DFT results

When RhPt<sub>5</sub> in C2/m, monoclinic is calculated with PBEsol, the K<sub>0</sub> is 290 GPa.
We ran r²SCAN on HfSb in Cmcm, orthorhombic and found that its K<sub>0</sub> is 105 GPa.
When YNiGa<sub>2</sub>Al<sub>2</sub> in Cmcm, orthorhombic is calculated with r²SCAN, the K<sub>0</sub> is 96 GPa.
We ran r²SCAN on DyHg in Pm-3m, cubic and found that its K<sub>0</sub> is 76 GPa.
We ran r²SCAN on Pd3CuAg2 in P-3m1 and found that its K<sub>0</sub> is 151 GPa.
When CaPt<sub>2</sub>ZnGa in P4/nmm, tetragonal is calculated with r²SCAN, the K<sub>0</sub> is 117 GPa.
When GaIr<sub>2</sub>O<sub>6</sub> in P321, trigonal is calculated with r²SCAN, the K<sub>0</sub> is 255 GPa.
We ran r2SCAN+U on FeInGaAlO<sub>6</sub> in P3m1, trigonal and found that its K<sub>0</sub> is 204 GPa.
We ran PET-OMat-S (machine-learned potential) on SnPbSi<sub>2</sub> in R3m, rhombohedral and found that its K<sub>0</sub> is 43 GPa.
We ran r2SCAN+rVV10 on TaSb<sub>3</sub>S<sub>8</sub> in R-3m, rhombohedral and found that its K<sub>0</sub> is 35 GPa.
When NdPt<sub>4</sub>Hg in F-43m, cubic is calculated with r²SCAN, the K<sub>0</sub> is 173 GPa.
We ran PBEsol on TiTaNbRu<sub>3</sub> in P4mm, tetragonal and found that its K<sub>0</sub> is 244 GPa.
We ran r²SCAN on Ba<sub>2</sub>Pt<sub>6</sub>AsP in R-3m, rhombohedral and found that its K<sub>0</sub> is 125 GPa.
We ran r²SCAN on Zr<sub>4</sub>GaP in P4/mcc, tetragonal and found that its K<sub>0</sub> is 126 GPa.
When Sc<sub>4</sub>TiIn<sub>3</sub> in I4/mmm, tetragonal is calculated with r²SCAN, the K<sub>0</sub> is 75 GPa.
We ran PBEsol on Ni2PdS4 in Cmmm and found that its K<sub>0</sub> is 88 GPa.
We ran MACE-MPA-0 (machine-learned potential) on La<sub>2</sub>Hf<sub>2</sub>O<sub>7</sub> in C2/m, monoclinic and found that its K<sub>0</sub> is 95 GPa.
We ran r²SCAN on LiMnNi4Ga2 in Pmmm and found that its K<sub>0</sub> is 134 GPa.
We ran PET-MAD-S 1.6 (machine-learned potential) on PdInF<sub>6</sub> in P2<sub>1</sub>/c, monoclinic and found that its K<sub>0</sub> is 33 GPa.
When NaAlGe<sub>2</sub>P<sub>4</sub> in Pc, monoclinic is calculated with r²SCAN, the K<sub>0</sub> is 68 GPa.
We ran r²SCAN on VRuAg<sub>2</sub> in P4/nmm, tetragonal and found that its K<sub>0</sub> is 142 GPa.
When Gd<sub>2</sub>AsN in P4/mmm, tetragonal is calculated with PET-OMat-S (machine-learned potential), the K<sub>0</sub> is 89 GPa.
When Sc<sub>4</sub>MgO in C2/c, monoclinic is calculated with r²SCAN, the K<sub>0</sub> is 67 GPa.
When Ta<sub>3</sub>TiW<sub>4</sub> in P4/mmm, tetragonal is calculated with HSE06, the K<sub>0</sub> is 246 GPa.
When Y<sub>3</sub>Cu<sub>2</sub>Ga<sub>7</sub> in Cmmm, orthorhombic is calculated with r²SCAN, the K<sub>0</sub> is 88 GPa.
When AsP<sub>3</sub> in Pm, monoclinic is calculated with r2SCAN+rVV10, the K<sub>0</sub> is 34 GPa.
When Zr15WO9N16 in R3 is calculated with r²SCAN, the K<sub>0</sub> is 180 GPa.
We ran r2SCAN+rVV10 on Pb<sub>2</sub>Bi<sub>2</sub>O<sub>4</sub>Te in I4/mmm, tetragonal and found that its K<sub>0</sub> is 49 GPa.
When Pt<sub>2</sub>CuAl in Pmmm, orthorhombic is calculated with r²SCAN, the K<sub>0</sub> is 217 GPa.
When Sm<sub>2</sub>ZrS<sub>5</sub> in Pnma, orthorhombic is calculated with r²SCAN, the K<sub>0</sub> is 88 GPa.
When Sr<sub>2</sub>Ga<sub>3</sub>Al<sub>4</sub>Ge in P-4m2, tetragonal is calculated with r²SCAN, the K<sub>0</sub> is 60 GPa.
We ran PET-OMat-S (machine-learned potential) on CoMoCu in P4/nmm and found that its K<sub>0</sub> is 189 GPa.